First-principles data

Crystal & Symmetry & Case & Method & Remark & Result \\
\hline
ordered YGa0.5Al0.5 & Fm-3m & - & DFT (r2SCAN) & - & n(Al 3p) per atom summed over filled states 2.1; occupied Al 3p band center relative to the Fermi level -2.15 eV \\
LuSeI & Pmmn & - & r2SCAN+rVV10 & - & dE_g/dP -153 meV/GPa; calculated dE_g/d ln V 2.33 eV; calculated derivative of the smallest direct gap with respect to ln V 2.33 eV; bulk modulus (K) 15.2 GPa \\
ZnRb2H4 & Pnma & Al_Zn & DD-RSH-CAM & - & (1+/0) level relative to the valence band maximum 5.18 eV; (1+/0) level's depth below the conduction band minimum 1.69 eV; (0/1−) level relative to the valence band maximum 5.42 eV; (0/1−) level's depth below the conduction band minimum 1.46 eV \\
Bi2Ba7AsO2 & I4/mmm & - & r2SCAN+rVV10 & - & Fermi-level density of states g(EF) in the presence of SOC 0.38 per eV per atom \\
amorphous Ta0.48Al0.27Hf0.25O2.105 & - & - & r2SCAN+rVV10 & a learned potential made the glass; this method failed its lab check; its conductivities tend to be low & kAF (T = 600 K) 0.878 W/m·K \\
Mg6GaO8 & Fm-3m & neutral Ga vacancy, Ga-rich & DFT (r2SCAN) & - & E_form 7.9 eV \\
(30-2)-oriented Ti3Hf2Si4 surface & P21/c & - & DFT (r2SCAN) & - & specific surface energy 2.3 J m⁻² \\
ordered Cu3In0.5Ga0.5 & P-6m2 & - & SCAN+rVV10 & - & ΔHf 0.0 eV atom⁻¹ \\
ytterbium nickel borocarbide & I4/mmm & - & DFT (r2SCAN) & - & bulk elastic modulus 185 GPa \\
Ga2ZnGeN4 & I-42m & Ni_Zn & r2SCAN with HSE06 band edges & further charges may be stable & number of unpaired electrons in the +1 charge state 3; number of unpaired electrons in the 0 charge state 2 \\
TaHgS2 & R-3m & - & r2SCAN+rVV10 & - & Hg 5d contribution to N(EF) in states per eV per Hg atom 0.004; Ta 5d contribution to N(EF) in states per eV per Ta atom 1.02; S 3p contribution to N(EF) in states per eV per S atom 0.19 \\
Sc4CoPt3 & I4/mmm & - & DFT (r2SCAN) & - & average volume per atom 17 A^3/atom \\
ZnBeSi2N4 & I-4 & - & DFT (r2SCAN) & - & elastic shear modulus 151 GPa; Young's modulus E 370 GPa \\
C24H26N4O4 & P-1 & - & r2SCAN + SOC & - & r²SCAN energy gap with spin-orbit interaction 2.61 eV \\
Co2SiO4 & Pnma & at 300 K & r2SCAN+U & - & lattice contribution to the thermal conductivity parallel to a 3.7 W/m·K; lattice thermal conductivity along [010] 6.7 W/m·K; lattice thermal conductivity κl in the c direction 7.5 W/m·K \\
hafnium nitride iodide & R-3m & - & r2SCAN+rVV10 & - & elastic tensor component C11 178 GPa; elastic tensor component C12 67.6 GPa; elastic tensor component C13 13.3 GPa; elastic tensor component C33 53.3 GPa; elastic tensor component C44 10.9 GPa; elastic tensor component C14 2.6 GPa \\